First-principles data

## RbHg2InSe4 in I222
r²SCAN results
remark: without LO-TO splitting
highest Γ-point phonon frequency: 241 cm^-1

## Cu4ZrS4 in I-42m, (110) biaxial strain, ε = -0.8%
PBEsol results
calculated lowest direct band-gap energy E_dir: 1.654 eV

## InSnAsSe in P3m1
r2SCAN+rVV10 results
calculated E_gap: 0.30 eV

## CaMgSb2 in Pmmn, (100) surface, 4.4 Å film
PBEsol results
surface ionization energy: 4.38 eV

## Zn3Te2S in Cc, (22-1) face
r²SCAN results
γ_surf: 0.47 J m-2

## K2BiUO6 in P4/m
r²SCAN results
mean atoms-in-molecules (AIM) basin volume for K: 18.2 Å³
mean atoms-in-molecules (AIM) basin volume for Bi: 15.0 Å³
mean atoms-in-molecules (AIM) basin volume for U: 14.1 Å³
mean atoms-in-molecules (AIM) basin volume for O: 15.3 Å³

## Ge33.33O66.67 glass, electrons trapped by the film itself
HSE06 results
remark: this method failed its lab check; a learned potential made the glass
standard deviation of the (-1/-2) trap level above EV among sites: 0.42 eV
standard deviation of the (0/-2) trap level above EV among sites: 0.41 eV

## ZrGeTe4 in Cmc21, Zr vacancy, in the growth that favours it most
r2SCAN+rVV10 with HSE06 band edges results
E_f(q = +1, EF = E_VBM): 2.02 eV
E_f(q = 0, EF = E_VBM): 1.15 eV
E_f(q = -1, EF = E_VBM): 1.95 eV
E_f(q = -2, EF = E_VBM): 2.06 eV
E_f(q = -3, EF = E_VBM): 3.12 eV
E_f(q = -4, EF = E_VBM): 3.98 eV